First-principles data

Within DFT (r2SCAN), C7H5N (Pc) is found to have a r2SCAN gap without the coupling of 3.67 eV.

LiMg2RuH7 (P63/mmc) was studied in DFT (r2SCAN), where its r2SCAN gap without the coupling equals 3.53 eV.

KBrO4 (Pnma) was studied in DFT (r2SCAN), where its r2SCAN gap without the coupling equals 4.23 eV.

Within DFT (r2SCAN), La2S5SnZn (No. 36) is found to have a r2SCAN gap without the coupling of 0.80 eV.

Within DFT (r2SCAN), AsCsF4O (No. 14) is found to have a r2SCAN gap without the coupling of 5.05 eV.

B4FrH16Y (No. 88) was studied in DFT (r2SCAN), where its r2SCAN gap without the coupling equals 6.59 eV.

Cl6Cs2NaP (No. 225) was studied in DFT (r2SCAN), where its r2SCAN gap without the coupling equals 2.86 eV.

Sb2TeSe2 (Pnma) was studied in DFT (r2SCAN), where its r2SCAN gap without the coupling equals 0.22 eV.

Within DFT (r2SCAN), C16H28Cl2N4NiO8 (P-1) is found to have a r2SCAN gap without the coupling of 2.49 eV.

Sb3SBr7 (Cm) was studied in DFT (r2SCAN), where its r2SCAN gap without the coupling equals 2.09 eV.

Within DFT (r2SCAN), CaF6NaSc (No. 102) is found to have a r2SCAN gap without the coupling of 7.58 eV.

C12H9F3N2Si (No. 2) was studied in DFT (r2SCAN), where its r2SCAN gap without the coupling equals 1.76 eV.

C12H11BrO2 (No. 4) was studied in DFT (r2SCAN), where its r2SCAN gap without the coupling equals 3.38 eV.

Ag2F4Sr (No. 12) was studied in DFT (r2SCAN), where its r2SCAN gap without the coupling equals 1.71 eV.

CsF12Ga3Rb2 (No. 166) was studied in DFT (r2SCAN), where its r2SCAN gap without the coupling equals 6.24 eV.

ZrTeSe4 (P2/m) was studied in DFT (r2SCAN), where its r2SCAN gap without the coupling equals 0.94 eV.